DFT results

Cu3Au-type MnNi3; r²SCAN, quasi-harmonic to first order; r²SCAN orientation-averaged coefficient of linear thermal expansion at 300 K: 11.3 10⁻⁶/K; mean α_L (r²SCAN, 300–1000 K): 12.1 10⁻⁶/K; r2SCAN Grüneisen parameter γ at 300 K: 1.82; (∂P/∂T)_V at 300 K (r2SCAN): 6.23 MPa/K